Simulation summary

[PBE] titanium disilicide [Immm]: unit-cell volume (Z = 2) = 85.57 Å³
[PBE+D3(BJ)] In2SeS [P-3m1]: unit cell volume = 223.1 Å³, number of formula units Z = 2
[r²SCAN] Hf2GeN4 [Cmmm]: unit cell volume = 340.2 Å³, number of formula units Z = 4
[HSE06] dipotassium hexafluorozirconate [C2/c]: cell volume V = 532.8 Å³, number of atoms in the cell = 36, volume per atom = 14.80 Å³
[r²SCAN] MgBeSbH [P3m1]: unit-cell volume (4 atoms) = 62.06 Å³, volume per atom = 15.52 Å³
[r²SCAN] PrZn3WN5 [P63mc]: unit cell volume = 303.4 Å³, number of atoms in the cell = 20
[SCAN0] CdAl2Te4 [P-42m]: unit-cell volume = 225.5 Å³, number of formula units Z = 1
[r²SCAN+rVV10] AgW13Te4Se22 [R3]: volume of the unit cell (hexagonal axes, Z = 3) = 2770 Å³
[MACE-MPA-0+D3(BJ) (machine-learned potential)] Mg3Sc2O6 [R3m]: unit cell volume (hexagonal axes, 33 atoms) = 402.1 Å³
[r²SCAN] Ba4Sr4Cu7CoO24 [Cm]: conventional cell volume = 1888 Å³, number of atoms in the cell = 160
[PET-OMAD-S (machine-learned potential)] ordered Si0.5Ge0.5 [P6_3/mmc]: cell volume (4 atoms) = 70.34 Å³, volume per atom = 17.59 Å³
[HSE12s+SOC] LuCuSn [P6_3/mmc]: conventional cell volume = 126.7 Å³, number of formula units Z = 2
[r²SCAN] Mg2GeO4 [Imma]: unit cell volume (Z = 8) = 573.4 Å³, volume per atom = 10.24 Å³
[PBEsol] Hf2ZrGeSe8 [Cmmm]: volume of the conventional unit cell = 605.1 Å³, number of formula units Z = 2
[SG4] Zn4SeSTe2 [I-4]: unit cell volume (16 atoms) = 385.0 Å³
[r²SCAN] Hf6NbVN8 [P2/m] (remark: doubtful): volume of the unit cell = 179.5 Å³, number of atoms in the cell = 16